Simulation summary

1. Ca1 Ga6 Mg6 (Immm): DFT-r2SCAN elastic constant (C44) 19.0 GPa, elastic constant (C55) 21.0 GPa, elastic constant (C66) 26.7 GPa
2. Al2 Ga4 Zn5 (C2/m): DFT-r2SCAN elastic constant (C44) 29.6 GPa, elastic constant (C55) 17.3 GPa, elastic constant (C66) 28.4 GPa, elastic constant (C15) -1.7 GPa, elastic constant (C25) 0.3 GPa, elastic constant (C35) -2.5 GPa